Calculated properties

## cubic Laves phase CaPt2, temperature: 1200
self-consistent phonons (a learned potential corrected by r²SCAN, on DFT's structure as the potential relaxed it when warm) results
vibrational entropy at 1200 K by SCPH in a potential corrected to r2SCAN: 218.7 J/(mol K)
temperature from which it is stable by SCPH in a potential corrected to r2SCAN: 0.0 K
anharmonicity σ, without zero-point motion, at 1200 K by SCPH in a potential corrected to r2SCAN: 0.37